* Mg2ZnO3 in Immm: DD-r2SCANH with spin-orbit coupling Eg^dir − Eg (DD-r2SCANH) 0.59 eV